Computed values

crystal & symmetry & theory & E$_{hull}$ [meV per atom] & crystal binding energy relative to isolated atoms [eV/atom] & ρ [g/cm3] & formation energy with SOC [eV/atom] \\
\hline
HgNaCs$_{2}$Cl$_{5}$ & Cmc2$_{1}$, No. 36 & r²SCAN+rVV10 & 61 & 2.88 & 3.83 & -1.770 \\
Ta$_{2}$Sr$_{2}$O$_{7}$ & C2/m, No. 12 & r2SCAN meta-GGA & 109 & 6.80 & 5.50 & -3.219 \\